{"compound": "Hf3S4", "space_group": "P63/mmc", "method": "r²SCAN", "density [g/cm³]": 8.08, "energy above competing phases [meV/atom]": 115, "cohesive energy [eV/atom]": 6.04, "states at Fermi level [per eV per atom]": 0.39}
{"compound": "CdMoN2", "space_group": "P6_3mc, No. 186", "method": "r2SCANh", "density [g/cm³]": 8.34, "energy above competing phases [meV/atom]": 166}
{"compound": "melt-quenched amorphous 26.2Al2O3·33.1BaO·29SiO2·11.7La2O3", "method": "r2SCAN+rVV10", "remark": "a learned potential made the glass", "density [g/cm³]": 4.243, "Young's modulus [GPa]": 68.4, "mean coordination of the cations": 5.39, "mean bond length [Å]": 2.260, "formation energy [eV/atom]": -3.32}
{"compound": "Ba3Lu4O9", "space_group": "R3, No. 146", "method": "r²SCAN", "density [g/cm³]": 8.07, "energy above competing phases [meV/atom]": -12, "cohesive energy [eV/atom]": 6.55}
{"compound": "Na2Al2PoTe3", "space_group": "Fmm2, No. 42", "method": "r²SCAN", "density [g/cm³]": 4.777, "mean distance to the nearest neighbour [Å]": 2.859, "lattice constant a [Å]": 6.903, "lattice constant b [Å]": 11.78, "lattice constant c [Å]": 11.83, "mean distance from Po to its 2 nearest neighbours [Å]": 2.733}
{"compound": "CaIr3B2", "space_group": "P6/mmm, No. 191", "method": "r²SCAN", "density [g/cm³]": 13.32, "energy above competing phases [meV/atom]": 10, "cohesive energy [eV/atom]": 6.62, "states at Fermi level [per eV per atom]": 0.16}
{"compound": "Cu2CdSiS2Te2", "space_group": "Fmm2, No. 42", "method": "r²SCAN", "density [g/cm³]": 5.229, "mean distance to the nearest neighbour [Å]": 2.357, "lattice constant a [Å]": 8.195, "lattice constant b [Å]": 8.266, "lattice constant c [Å]": 11.01, "mean distance from the Si site to its 4 nearest neighbours [Å]": 2.342}
{"compound": "URhSn", "space_group": "P-62m, No. 189", "method": "r²SCAN", "density [g/cm³]": 11.9}
{"compound": "Pr4RuHg", "space_group": "F-43m, No. 216", "method": "r2SCAN+rVV10", "density [g/cm³]": 8.47, "energy above competing phases [meV/atom]": -19, "states at Fermi level [per eV per atom]": 0.85}
{"compound": "titanium dioxide(B)", "method": "r²SCAN", "density [g/cm³]": 3.72, "energy above competing phases [meV/atom]": -149, "cohesive energy [eV/atom]": 6.78, "expt.": "density = 3.73 g/cm³ (TiO2(B), monoclinic); TiO2 (rutile, P42/mnm): cohesive energy = 458 kcal/mol"}
{"compound": "La2Pd5Zn", "space_group": "I4mm, No. 107", "method": "r²SCAN", "remark": "elastically unstable", "density [g/cm³]": 9.01}
{"compound": "BaSn2AsN", "space_group": "Pc", "method": "r²SCAN", "density [g/cm³]": 5.31, "energy above competing phases [meV/atom]": 141, "cohesive energy [eV/atom]": 3.67}
{"compound": "Nb5V2Si", "space_group": "I4/mcm, No. 140", "method": "r²SCAN", "density [g/cm³]": 7.51, "energy above competing phases [meV/atom]": 117, "cohesive energy [eV/atom]": 5.91, "states at Fermi level [per eV per atom]": 0.66}
{"compound": "RuZn8Ge7As12P4", "space_group": "P1", "method": "r²SCAN", "density [g/cm³]": 5.16, "energy above competing phases [meV/atom]": 64, "cohesive energy [eV/atom]": 3.13}
{"compound": "Ti5Cu8Al3", "space_group": "Pm-3m, No. 221", "method": "r²SCAN", "density [g/cm³]": 6.30, "cohesive energy [eV/atom]": 4.34, "states at Fermi level [per eV per atom]": 0.459}
{"compound": "Pd5Si", "space_group": "C2/m, No. 12", "method": "r²SCAN", "density [g/cm³]": 10.65, "energy above competing phases [meV/atom]": 9, "cohesive energy [eV/atom]": 4.60, "states at Fermi level [per eV per atom]": 0.47, "expt.": "Pd5Si (monoclinic, P21): density = 10.76 g/cm³ (calculated from X-ray cell)"}